DFT results

## NbCuSi (space group #129)
DFT (r2SCAN) results
shear modulus G: 108 GPa
Young's modulus of elasticity: 275 GPa

## V13Re2 (space group P-1)
DFT (r2SCAN) results
mean atomic volume: 13.4 Å^3/atom

## BaCu14O8 (space group #152), temperature: 300
r2SCAN+U results
maximum directional κ_L at room temperature from the r2SCAN+U phonon Boltzmann transport equation: 0.80 W/(m K)
orientation-averaged κ_ph at room temperature with all elements monoisotopic (Boltzmann transport, r2SCAN with a Hubbard U correction): 0.64 W/(m K)
four-phonon scattering fraction for heat-carrying modes at room temperature from the Boltzmann transport equation with r2SCAN+U: 19.3 %
MFP above which phonons contribute half of κ_L at room temperature from the Boltzmann transport equation with r²SCAN+U: 2.6 nm
r2SCAN+U phonon thermal conductivity in the a direction at room temperature from Boltzmann transport theory: 0.56 W/(m K)
lattice thermal conductivity along the b axis at room temperature (BTE, r2SCAN+U): 0.56 W/(m K)

## anti-CdCl2-type Cs2O
r2SCAN+rVV10 results
vibrational Helmholtz free energy at 50 K: 19 meV atom⁻¹
vibrational Helmholtz free energy at 100 K: 10 meV atom⁻¹
vibrational Helmholtz free energy at 200 K: -22 meV atom⁻¹
vibrational Helmholtz free energy at 298 K: -66 meV atom⁻¹
vibrational Helmholtz free energy at 600 K: -243 meV atom⁻¹
vibrational Helmholtz free energy at 1000 K: -538 meV atom⁻¹